Simulation summary

We ran r2SCAN on Sc₃Ni₂IrAl₃ in No. 189 and found that its occupation n_3p per Al atom is 2.4 and its occupied Al 3p band center relative to the Fermi level is -3.15 eV.
When HfVSi in P4/nmm is calculated with PBEsol+SOC, the ħω_max is 49 meV.
When CrRh₅Cu₂ in No. 139 is calculated with r2SCAN, the Curie temperature is 534 K, the mean-field ordering temperature is 662 K, the T_CW is 662 K and the magnon energy bandwidth is 234 meV.
We ran LDA on TaRh₆In₅ in No. 65 and found that its E_form is -0.5 eV atom⁻¹.
We ran r2SCAN+U on Ac₂CuCoO₆ in No. 12 and found that its density of states effective mass for electrons is 0.59 m_0, its N_C (300 K) is 1.1e+19 per cm³, its energy offset of the next same-spin conduction band is 1.76 eV, its spin splitting between the conduction band edges is 1.00 eV, its valence-band hole effective mass is 0.52 m_0 and its hole DOS mass m_dh is 1.7 m_0.
We ran r2SCAN on BaNi₂Sb₄ in No. 70 and found that its total magnetic moment per atom is 0.0 Bohr magnetons per atom.
When Cs2HgNbBr6 in R-3m is calculated with r2SCAN+rVV10, the total magnetic moment per atom is 0.1 Bohr magnetons per atom.
When TiTcRhGe in No. 216 is calculated with r2SCAN+SOC, the valence-band Δ_SO is 0.055 eV, the spin splitting of the valence band is 7 meV and the CB spin splitting is 0.00 meV.